Computed values

At the r2SCAN+U level, Ni2YTlO7 in Imma, #74 (temperature: 300) shows a largest eigenvalue of κ_lat (r2SCAN+U, phonon BTE, T = 300 K) of 4.83 W/(m·K), a directionally averaged isotopically pure lattice thermal conductivity κ_lat at 300 K from the Boltzmann transport equation with r²SCAN+U of 4.23 W/(m·K), a four-phonon contribution to the total scattering rate of heat-carrying phonons at 300 K (BTE, r2SCAN+U) of 13.3 %, a MFP above which phonons contribute half of κ_L at 300 K from the Boltzmann transport equation with r²SCAN+U of 9.6 nm, a κ_ph,a (300 K, r2SCAN+U BTE) of 4.03 W/(m·K) and a lattice thermal conductivity along the b axis at 300 K (BTE, r2SCAN+U) of 4.83 W/(m·K).
At the r2SCAN+U level, VTi2O4 in C2/c, #15 (temperature: 300) (remark: without scattering by spins) shows a largest eigenvalue of κ_lat (r2SCAN+U, phonon BTE, T = 300 K) of 11.76 W/(m·K), a directionally averaged isotopically pure lattice thermal conductivity κ_lat at 300 K from the Boltzmann transport equation with r²SCAN+U of 11.22 W/(m·K), a κ_ph,a (300 K, r2SCAN+U BTE) of 10.57 W/(m·K), a lattice thermal conductivity along the b axis at 300 K (BTE, r2SCAN+U) of 11.47 W/(m·K) and a phonon thermal conductivity in the c direction at 300 K from the BTE with r2SCAN+U force constants of 10.37 W/(m·K).
According to r2SCAN+U+rVV10, ZrGeO3 in R-3, #148 has a largest eigenvalue of κ_lat (r2SCAN+U, phonon BTE, T = 300 K) of 8.38 W/(m·K).